DFT results

crystal  symmetry  method  unit cell volume [Å³]  number of atoms in the cell
Mg2NiS4  Imma, No. 74  PBEsol  518.8  28